Simulation summary

At the DFT (r2SCAN) level, La$_2$Co$_3$CuGe$_4$ (P-4m2, #115) shows an E above hull of 70 meV/atom, a cohesive energy per atom of 4.63 eV/atom, a DOS at the Fermi level of 0.65 per eV per atom, a band value of the electronic specific heat coefficient of 15.2 mJ/(mol K²) and a D$_{calc}$ of 7.76 g/cm³.

At the PBEsol+DMFT level, Mg$_4$RhAg (P4/mmm, #123) shows a Sommerfeld coefficient of 4.392 mJ/(mol K²).

At the DFT-PBEsol level, InAlO$_2$ (P6$_3$/mmc, #194) shows a S_298.15 of 73.72 J/(mol K).

According to DFT (r2SCAN), SrGa$_2$P$_2$ (P6$_3$/mmc, #194) has a vibrational entropy at 50 K of 13.5 J/(mol K), a vibrational entropy at 100 K of 47.5 J/(mol K), a vibrational entropy at 200 K of 108.5 J/(mol K), a vibrational entropy at 298 K of 152.0 J/(mol K), a vibrational entropy at 600 K of 235.0 J/(mol K) and a vibrational entropy at 1000 K of 298.0 J/(mol K).

At the r²SCAN+rVV10, harmonic level, Ta$_2$Se (P4/nmm, #129) shows a first phonon band gap edge ratio from r2SCAN (upper/lower, 1 when there is no gap) of 1, a zero-point energy (r2SCAN) of 27.0 meV/atom and a phonon entropy at 298 K calculated with r2SCAN of 107.4 J/(mol K).

According to DFT (r2SCAN), MgRhSi$_2$ (Cmcm, #63) has an E above hull of 40 meV/atom, a cohesive energy per atom of 4.64 eV/atom, a DOS at the Fermi level of 0.28 per eV per atom, a band value of the electronic specific heat coefficient of 2.64 mJ/(mol K²) and a D$_{calc}$ of 5.04 g/cm³.

At the DFT (r2SCAN) level, DyGa (Cmcm, #63) shows a C$_V$ at 50 K of 22.8 J/(mol K), a C$_V$ at 100 K of 39.2 J/(mol K), a C$_V$ at 200 K of 46.8 J/(mol K), a C$_V$ at 298 K of 48.4 J/(mol K), a C$_V$ at 600 K of 49.6 J/(mol K) and a C$_V$ at 1000 K of 49.8 J/(mol K).

According to DFT (r2SCAN), MgTi$_2$S$_4$ (C2/m, #12) has an E above hull of 35 meV/atom, a cohesive energy per atom of 4.89 eV/atom, a DOS at the Fermi level of 0.25 per eV per atom, a band value of the electronic specific heat coefficient of 4.13 mJ/(mol K²) and a D$_{calc}$ of 3.21 g/cm³.

According to r²SCAN+rVV10, Ba$_2$AlSnSe$_5$ (Cmc2$_1$, #36) has an E above hull of 56 meV/atom, a cohesive energy per atom of 4.29 eV/atom, a DOS at the Fermi level of 0.44 per eV per atom, a band value of the electronic specific heat coefficient of 9.36 mJ/(mol K²), a D$_{calc}$ of 5.20 g/cm³ and a heat of formation with spin-orbit effects included of -1.486 eV/atom.

At the DFT (r2SCAN) level, Ta$_2$NbIr (P4$_2$/mmc, #131) shows an E above hull of 0.0 meV/atom, a cohesive energy per atom of 7.89 eV/atom, a DOS at the Fermi level of 0.38 per eV per atom, a band value of the electronic specific heat coefficient of 3.56 mJ/(mol K²), a D$_{calc}$ of 15.79 g/cm³ and a heat of formation with spin-orbit effects included of -0.547 eV/atom.

At the PBEsol+DMFT level, HfZrTi2N4 (R-3m) shows a Sommerfeld coefficient of 8.056 mJ/(mol K²).

At the DFT (r2SCAN) level, MgZnIn$_{14}$ (P4/mmm, #123) shows a cohesive energy per atom of 2.29 eV/atom, a DOS at the Fermi level of 0.36 per eV per atom, a band value of the electronic specific heat coefficient of 13.6 mJ/(mol K²) and a D$_{calc}$ of 7.02 g/cm³.